CdSe0.1875Te0.8125/Cd0.875Mg0.125Se0.1875Te0.8125 on CdTe(001)
functional: HSE06 + spin-orbit coupling
electron barrier from the first layer into the second: 0.109 eV
hole barrier from the first layer into the second: 0.068 eV
calculated first layer's gap: 1.128 eV
calculated second layer's gap: 1.305 eV